At the DFT (PBEsol) level, MnIrSi in Pnma, No. 62 (remark: other calculations of this phase find no net moment) shows a magnetic moment of 3.20 μB per formula unit.
At the r2SCAN meta-GGA level, K₃CoNi₂F₉ in C2/m, No. 12 (remark: another spin order may be lower) shows a magnetic moment of 1.01 μB per formula unit.
At the r²SCAN+rVV10 level, silver indium telluride in Pna2₁, No. 33 shows a magnetic moment of 0.00 μB per formula unit.
At the r²SCAN+rVV10 level, AgScF₆ in P2₁/c, No. 14 shows a magnetic moment of 0.00 μB per formula unit.
According to r²SCAN+rVV10, Mg₂YRu₂ in I4/mmm, No. 139 (remark: other calculations of this phase find no net moment) has a magnetic moment of 2.02 μB per formula unit.
At the r2SCAN meta-GGA level, La3Ag2In4 in C2/m shows a magnetic moment of 0.80 μB per formula unit.
At the r2SCAN meta-GGA level, Mn₃Co₄Ge₆ in Cmm2, No. 35 shows a magnetic moment of 10.39 μB per formula unit.
According to r²SCAN+rVV10, rhodium ditelluride in Pnma, No. 62 has a magnetic moment of 0.00 μB per formula unit.
At the DFT (PBEsol) level, Co₂GaGe in Fm3̄m, No. 225 shows a magnetic moment of 1.17 μB per formula unit.
At the r2SCAN meta-GGA level, RaCaO₂ in Pnma, No. 62 shows a magnetic moment of 0.00 μB per formula unit.
According to DFT (PBEsol), RbCdScSe3 in Cmcm has a magnetic moment of 0.00 μB per formula unit.
According to r2SCAN meta-GGA, KLi₂As in Pmmn, No. 59 has a magnetic moment of 0.00 μB per formula unit.
According to r2SCAN meta-GGA, NiPd₃ in Pnma, No. 62 has a magnetic moment of 1.95 μB per formula unit.
At the r2SCAN meta-GGA level, Ba₃Te₂O₉ in P6₃/mmc, No. 194 shows a magnetic moment of 0.00 μB per formula unit.
At the r2SCAN meta-GGA level, Li₂Cu in P6/mmm, No. 191 shows a magnetic moment of 0.00 μB per formula unit.
At the r2SCAN meta-GGA level, NiRhPtZn in I-4m2 shows a magnetic moment of 1.75 μB per formula unit.
At the r2SCAN meta-GGA level, SnGe₂O₄ in Pbam, No. 55 shows a magnetic moment of 0.00 μB per formula unit.
According to HSE06 hybrid DFT, Mg2MnPN4 in Fmm2 has a magnetic moment of 0.00 μB per formula unit.
According to HSE06 hybrid DFT, AuFeO₂ in R3̄m, No. 166 (remark: other calculations of this phase find no net moment) has a magnetic moment of 5.0 μB per formula unit.
At the r²SCAN0 level, BaSr₇Zr₈(BO₃)₁₆ in R3̄, No. 148 shows a magnetic moment of 0.00 μB per formula unit.
According to r²SCAN+D4, LaBiOSe₂ in P2₁/m, No. 11 has a magnetic moment of 0.00 μB per formula unit.
At the r²SCANh level, B27 iron monoboride shows a magnetic moment of 2.47 μB per formula unit.
At the r2SCAN meta-GGA level, TiPd5Au4 in Cmmm shows a magnetic moment of 0.00 μB per formula unit.
At the r2SCAN meta-GGA level, NaCdVO₄ in Cmcm, No. 63 shows a magnetic moment of 0.00 μB per formula unit.